Ag$_{2}$CdPbO$_{4}$ [P2/m, No. 10] by MACE-MPA-0 (machine-learned potential) → formation energy -0.69 eV per atom